Crystal & Space group & Method & Electron MFP at 300 K [nm] \\
\hline
Ba3Cu3Si2 & R-3m, no. 166 & phonons alone in PBEsol, at 300 K & 4.0 \\